DFT results

cubic ZrO₂
functional: r2SCAN
D_calc: 6.21 g/cm³
cohesion energy: 7.48 eV per atom
expt.: density = 6.09 g/cm³ (cubic, approximate); ZrO2 (phase not stated): cohesive energy = 7.573 eV per atom (heats of formation)